DFT (PBEsol) gives Pd2HgZn (P4/mmm) a volume of the unit cell of 61.28 Å³ and a number of atoms in the cell of 4. rev-vdW-DF2 gives FeSiO3 (Pmma) (remark: doubtful: it relaxed to a cell whose proportions differ from the given one's by over 8%) a volume of the unit cell of 123.8 Å³ and a number of formula units Z of 2. MACE-MPA-0 (machine-learned potential) gives YScAlN3 (Pm) a cell volume of 141.9 Å³ and a number of atoms in the cell of 12. GFN1-xTB (tight binding) gives AlGa4NAs4 (R3m) a volume of the unit cell (hexagonal axes, 30 atoms) of 639.2 Å³ and a volume per atom of 21.31 Å³. DFT (PBEsol) gives tetragonal ZrO2 a unit cell volume of 66.36 Å³, a number of atoms in the cell of 6 and a volume per atom of 11.06 Å³. DFT (PBE) predicts that 4H-ZnS (P6_3mc) has a volume of the conventional unit cell (8 atoms) of 162.5 Å³. DFT (PBEsol) predicts that BeSO4 (I-4) has a cell volume (Z = 2) of 142.3 Å³. DFT (PBEsol) gives Fe6Co5Ni (Pmmm) a unit-cell volume of 131.6 Å³, a number of atoms in the cell of 12 and a volume per atom of 10.97 Å³. MS-B86bl gives RbZnSbCl6 (P312) a unit cell volume of 305.3 Å³ and a number of formula units Z of 1. BEEF-vdW gives SrBr2 (R-3m) a cell volume (hexagonal axes) of 728.2 Å³, a number of atoms in the cell of 18 and a volume per atom of 40.45 Å³. r2SCAN+rVV10 predicts that L12 Ni3Ge has a volume of the unit cell of 43.77 Å³ and a number of atoms in the cell of 4. hybrid DFT (HSE06) predicts that Li2CrOF5 (Cm) has a unit cell volume (18 atoms) of 205.4 Å³. rigid-ion Morse (force field) predicts that MgSiO3 (R32) has a unit cell volume (hexagonal axes, Z = 6) of 273.1 Å³. DFT (r2SCAN) predicts that DyPdGa2 (Cmcm) has a unit cell volume of 291.0 Å³ and a number of atoms in the cell of 16. DFT (r2SCAN) predicts that TiWC2 (R-3m) has a unit cell volume (hexagonal axes, Z = 9) of 364.7 Å³. DFT (r2SCAN) gives Fe2Co3Si (Cmmm) a unit cell volume of 133.9 Å³, a number of atoms in the cell of 12 and a volume per atom of 11.16 Å³. r2SCAN+U gives NaNi2P3O10 (P2_1/m) a cell volume of 348.8 Å³, a number of atoms in the cell of 32 and a volume per atom of 10.90 Å³. DFT (r2SCAN) gives Pt2AgAu (P4mm) a unit-cell volume of 64.96 Å³ and a number of atoms in the cell of 4. DFT (r2SCAN) predicts that MgCd2AsClI2 (Pm) has a unit-cell volume (7 atoms) of 243.6 Å³. DFT (r2SCAN) gives MgNiZnGe (F-43m) a cell volume V of 227.8 Å³ and a number of formula units Z of 4. DFT (PBEsol) gives NiPt3Al8 (Pm-3m) a volume of the unit cell (12 atoms) of 198.4 Å³ and a volume per atom of 16.54 Å³. DFT (PBEsol) predicts that NaLi2LaBi2 (P-3m1) has a cell volume of 150.9 Å³ and a number of atoms in the cell of 6. DFT (r2SCAN) gives Na4FeO3 (Cc) a unit cell volume (32 atoms) of 473.3 Å³. hybrid DFT (HSE06) predicts that Pb2WO5 (C2/m) has a cell volume (Z = 4) of 585.3 Å³. DFT (r2SCAN) predicts that HfTi2Pt4Sb4 (C2) has a volume of the unit cell (Z = 2) of 480.6 Å³. DFT (PBEsol) gives wurtzite AlP a unit cell volume (4 atoms) of 82.13 Å³. PBEsol+D3(BJ) gives AuSn (P2/m) a cell volume V (2 atoms) of 40.64 Å³. PET-OMat-S (machine-learned potential) predicts that Zn2RuGa3 (R-3m) has a volume of the conventional unit cell (hexagonal axes, Z = 3) of 291.0 Å³. DFT-LDA gives TiPdNi2Si4 (Pm) a unit cell volume of 103.7 Å³ and a number of atoms in the cell of 8. SevenNet-0 (machine-learned potential) gives NbAs (Cmcm) a cell volume of 423.3 Å³, a number of atoms in the cell of 24 and a volume per atom of 17.64 Å³. DFT (PBEsol) predicts that Sr2MgP2 (Cmc2_1) has a unit cell volume of 522.9 Å³ and a number of formula units Z of 4. r2SCAN+rVV10 predicts that C6H5BKN3 (P-1) has a unit cell volume (64 atoms) of 841.6 Å³ and a volume per atom of 13.15 Å³.